Calculated properties

We ran DFT (r2SCAN) on La3Ni (Pnma) and found that its 1D u_rms(La) at 0 K is 0.046 Å and its 1D u_rms(Ni) at 0 K is 0.061 Å.
When monoclinic ZrTe3 (zirconium tritelluride) (P2_1/m, #11) is calculated with r²SCAN+rVV10, the 1D u_rms(Zr) at 0 K is 0.038 Å and the 1D u_rms(Te) at 0 K is 0.039 Å.
When NaDyS2 (R-3m) is calculated with DFT (r2SCAN), the 1D u_rms(Na) at 0 K is 0.071 Å, the 1D u_rms(Dy) at 0 K is 0.034 Å and the 1D u_rms(S) at 0 K is 0.051 Å.
We ran DFT (r2SCAN) on CaCuN (P42/mmc) and found that its 1D u_rms(Ca) at 0 K is 0.047 Å, its 1D u_rms(Cu) at 0 K is 0.045 Å and its 1D u_rms(N) at 0 K is 0.061 Å.